| Crystal | Space group | Theory | Unit-cell volume [Å³] | Number of formula units Z |
|---|---|---|---|---|
| Y<sub>6</sub>InBiO<sub>2</sub> | Fm-3m, no. 225 | GGA-PBEsol | 849.8 | 4 |